Computed values

* InTi4N2S (space group P-6m2, No. 187): DFT-r2SCAN occupation n_5s per In atom 1.2, centroid of the occupied In 5s PDOS (EF = 0) -5.92 eV, occupation n_5p per In atom 2.3, centroid of the occupied In 5p PDOS (EF = 0) -3.18 eV, occupation n_3d per Ti atom 2.7, centroid of the occupied Ti 3d PDOS (EF = 0) -2.86 eV
* RbBiSn2Cl8 (space group P-1, No. 2): r2SCAN+rVV10 V/N 31.1 Å³/atom